At the r2SCAN+rVV10 level, Cu6I5Cl in P3m1 shows a unit cell volume of 299.6 Å³ and a number of atoms in the cell of 12.
According to vdW-DF3-opt2, Cd4S2SeTe in No. 121 has a unit cell volume (16 atoms) of 457.8 Å³.
At the MACE-MPA-0 (machine-learned potential) level, LaAuPdGe2 in I-4m2 shows a unit cell volume of 205.0 Å³ and a number of formula units Z of 2.
According to DFT-HSE06, NiTeO4 in No. 14 has a unit cell volume (Z = 2) of 131.4 Å³.
According to DFT-r2SCAN, MnFeS2 in No. 115 has a unit cell volume of 80.44 Å³ and a number of atoms in the cell of 4.
At the DFT-r2SCAN level, MnZnSb in No. 11 shows a unit cell volume (Z = 2) of 113.5 Å³.
At the PET-MAD-S 1.6 (machine-learned potential) level, ZnHgSeTe in No. 25 shows a unit cell volume of 115.4 Å³ and a number of formula units Z of 1.
According to DFT-PBEsol, Ca2Pt3Cu in R-3m has a unit cell volume (hexagonal axes) of 318.0 Å³ and a number of atoms in the cell of 18.
According to DFT-HSE06, Zr6RuIn2 in P-62m has a unit cell volume of 196.8 Å³ and a number of atoms in the cell of 9.
According to DFT-PBE, Mn2SbBi in P-6m2 has a unit cell volume of 87.33 Å³ and a number of atoms in the cell of 4.
At the PET-OMat-S (machine-learned potential) level, Y4Ir3Au in No. 123 shows a unit cell volume of 167.4 Å³, a number of formula units Z of 1 and a volume per atom of 20.93 Å³.
At the DFT-r2SCAN level, YSc2In2N5 in No. 12 shows a unit cell volume of 503.7 Å³ and a number of atoms in the cell of 40.